First-principles data

Ba2Pd6BiP (space group Pmmn) | r2SCAN meta-GGA | Ba 5p orbital occupancy per atom: 6.0 | centre of gravity of the occupied Ba 5p states with respect to the Fermi energy: -13.40 eV | Pd 4d orbital occupancy per atom: 9.4 | centre of gravity of the occupied Pd 4d states with respect to the Fermi energy: -2.62 eV | Bi 6s orbital occupancy per atom: 1.7 | centre of gravity of the occupied Bi 6s states with respect to the Fermi energy: -11.24 eV
Ti4Fe3Co (space group Pmmm) | r2SCAN meta-GGA | cobalt electric field gradient (Vzz): 1.14 ×10²¹ V/m² | Co quadrupolar asymmetry parameter ηQ: 0.18 | Co quadrupolar coupling magnitude: 11.6 MHz | highest zero-field quadrupole resonance frequency of the Co nuclei: 2.47 MHz
La5InSe8 (space group I-4) | r2SCAN+rVV10 | computed bandgap energy: 0.93 eV
Mg3MnCo8 (space group R3m) | r2SCAN meta-GGA | dNN(Co–Co): 2.38 Å | nearest-neighbour Mg–Co distance: 2.76 Å | nearest-neighbour Mn–Co distance: 2.76 Å
Cs2LiBiCl6 (space group Fm-3m) | r2SCAN shifted to the HSE06 gap with spin–orbit coupling | lowest photon energy with direct absorption coefficient α_dir ≥ 10 μm⁻¹: 3.88 eV | direct optical absorption coefficient α at λ = 589 nm: 0.00 per μm | maximum theoretical PV efficiency for a 0.5-micrometer-thick absorber (direct absorption only): 0.1 %
Zr3Bi (space group I-4) | r2SCAN meta-GGA | C11: 159 GPa | C12: 90.5 GPa | C13: 61.7 GPa | C33: 166 GPa | C44: 43.1 GPa | C66: 46.5 GPa
Ni6Cu2Al (space group P4_2/mnm) | r2SCAN with spin–orbit coupling | μ₀M_spin: 0.21 T
C (space group Fd-3m), As on C's site next to N on C's site | HSE06 hybrid DFT | total magnetic moment in charge state +2: 0 μ_B | total magnetic moment in charge state +1: 1 μ_B | total magnetic moment in charge state 0: 0 μ_B
Y3Mg4Cu2 (space group C2/m) | r2SCAN meta-GGA | resistivity–mean free path product along the worst axis: 25.2 ×10⁻¹⁶ Ω m²
Al2B (space group P-3m1) | PBEsol+D3 | DOS within ~0.2 eV of EF: 0.271 states/eV per atom
α-SnSe, bromine-for-selenium substitution | HSE06 hybrid DFT (remark: further charges may be stable) | donor level (1+/0) above Ev: 1.04 eV | donor ionization energy (1+/0): 0.00 eV
LiScTiO4 (space group Imma) | r2SCAN meta-GGA | hole effective mass along [100]: 1.2 m0 | hole effective mass along c: 3.0 m0 | m*h,b: 6.3 m0
Rh8GeSb2 (space group Immm) | r2SCAN meta-GGA | electronic density of states at the Fermi level N(EF): 0.35 per eV per atom
Li4Sr4As3P (space group Pm) | HSE06 hybrid DFT | unit-cell edge length a: 7.575 Å | b-axis lattice constant: 4.469 Å | c: 8.057 Å | crystal density: 3.860 g/cm³ | avg. NN distance rNN: 2.807 Å | β angle of the conventional unit cell: 90.17 degrees
CdI2-type GeS2 | HSE06 hybrid DFT | computed bandgap energy: 1.36 eV; vs experiment: GeS2 (amorphous, glass): optical gap = 3.2 eV (approximate)
magnesium fluoride (100) [P4_2/mnm] deposited on indium germanate (110) [C2/m] | r2SCAN+rVV10 | ideal work of separation (W_sep): 0.952 J m-2 | minimum interfacial distance: 2.01 Å | interface dipole: -0.0679 eV